Computed values

compound; symmetry; theory; result
Na2SbO(OH)5; P-1, triclinic; r²SCAN; "convex hull distance ΔE_hull 0.0 meV per atom; cohesion energy 3.80 eV atom⁻¹; crystal density 3.40 g/cm³; formation enthalpy with spin-orbit coupling -1.409 eV atom⁻¹"
K2UCl4F2; P-1; r2SCAN+U; "convex hull distance ΔE_hull 28 meV per atom; crystal density 3.56 g/cm³"